Formula, Symmetry, Theory, Electron effective mass [m_0]
Ge7Si9, P1, r2SCAN, 0.31
tetragonal MgLuNS, "P4/mmm, No. 123", LAK, 0.33
monoclinic C4H16I4N2O2Sn, "P2_1/c, No. 14", r2SCAN+rVV10, 0.30
C10H16BrN2S4Sb, P-1, r2SCAN+rVV10, 2.50
triclinic Li6Pt2O7, "P-1, No. 2", r2SCAN, 5.10
Tl4Sb2S5, Cm, r2SCAN+rVV10, 0.58
MgHg3S4, R3m, r2SCAN, 0.06
tetragonal Rb2PdI4, "P4/mmm, No. 123", r2SCAN+rVV10, 0.66